compound & symmetry & method & remark & result \\
\hline
AsS3 & R32 & r2SCAN+rVV10 & - & cell volume (hexagonal axes) 745.7 Å³; number of formula units Z 6 \\
BaCo6As2 & P4/mmm & BLYP & doubtful & unit cell volume (9 atoms) 152.0 Å³; volume per atom 16.89 Å³ \\
Cd4Hg2Se2TeS3 & C2 & PBEsol & - & unit cell volume (24 atoms) 659.2 Å³ \\
MgB7 (magnesium heptaboride) & Cmmm & r2SCAN+rVV10 & - & conventional cell volume 268.8 Å³; number of atoms in the cell 32 \\
zinc-blende cuprous bromide & - & HSEsol & - & unit-cell volume (8 atoms) 178.3 Å³ \\
ZrS2 & P21/m & SCAN & - & volume of the conventional unit cell (Z = 2) 122.7 Å³ \\
CsNaLa2O4 & P-6m2 & PET-OMat-S+D3(BJ) (machine-learned potential) & - & volume of the unit cell 149.1 Å³; number of formula units Z 1 \\
NaBiSeS & R3m & r2SCAN+rVV10 & - & conventional cell volume (hexagonal axes, Z = 3) 298.9 Å³; volume per atom 24.91 Å³ \\
Pd5Cu2Au4 & C2/m & r2SCAN & - & unit cell volume 336.6 Å³; number of atoms in the cell 22; volume per atom 15.30 Å³ \\
ZnPdPtSi2 & C2 & r2SCAN-L & - & cell volume (10 atoms) 162.7 Å³ \\
Na2ZnGeSe4 & Pc & PET-MAD-S 1.6 (machine-learned potential) & - & unit cell volume (Z = 2) 422.8 Å³ \\
MgAlBO4 & Pnma & r2SCAN+rVV10 & - & unit cell volume (28 atoms) 240.5 Å³; volume per atom 8.590 Å³ \\
PdAgCuS4 & Imma & MACE-MPA-0 (machine-learned potential) & - & unit cell volume (Z = 4) 537.6 Å³ \\
NiSb (nickel antimonide) & F-43m & PBEsol & - & conventional cell volume 177.4 Å³; number of formula units Z 4 \\
AgOCN (silver isocyanate) & P21/m & optB86b-vdW & - & cell volume V (8 atoms) 119.9 Å³ \\
Sr2ZnSb2 & Cmc21 & r2SCAN & - & unit cell volume (Z = 4) 648.5 Å³; volume per atom 32.43 Å³ \\